Simulation summary

Q: What does r2SCAN+D4 give for BiSeO [I4/mmm]?
A: The volume of the unit cell is 245.0 Å³, the number of atoms in the cell is 12 and the volume per atom is 20.42 Å³.

Task: estimate the r²SCAN result for Al4CuNiRh2 [Amm2].
Answer: unit cell volume 205.5 Å³ and number of formula units Z 2

Task: estimate the r²SCAN result for ZrNb3C2N2 [Pm].
Answer: unit cell volume (Z = 1) 92.71 Å³ and volume per atom 11.59 Å³

Task: estimate the PET-OMat-S+D3(BJ) (machine-learned potential) result for LaMg4NaSb4 [P2/m].
Answer: volume of the conventional unit cell 280.5 Å³, number of atoms in the cell 10 and volume per atom 28.05 Å³

Q: What does r2SCAN+rVV10 give for α-platinic oxide [P-3m1]?
A: The conventional cell volume is 34.06 Å³ and the number of formula units Z is 1.

Q: What does r²SCAN give for RuMn4Nb5 [P4/mmm]?
A: The volume of the unit cell is 145.2 Å³ and the number of atoms in the cell is 10.

Q: What does r2SCAN+rVV10 give for TlHgLi2 [P4/mmm]?
A: The cell volume V is 74.84 Å³ and the number of atoms in the cell is 4.

Task: estimate the GAM result for TlKSi [P-6m2].
Answer: conventional cell volume (3 atoms) 102.4 Å³

Task: estimate the GGA-PBEsol result for InTa2Se2S2 [Cm].
Answer: cell volume 627.6 Å³ and number of formula units Z 4

Task: estimate the r2SCAN+rVV10 result for SmKSe2 [R-3m].
Answer: cell volume (hexagonal axes, 12 atoms) 355.6 Å³

Q: What does SevenNet-l3i5+D3(BJ) (machine-learned potential) give for GdCsSeS [P2/m]?
A: The unit cell volume is 246.1 Å³ and the number of atoms in the cell is 8.

Q: What does GGA-PBE give for EuSr3Si8 [R32]?
A: The unit cell volume (hexagonal axes) is 835.0 Å³ and the number of formula units Z is 3.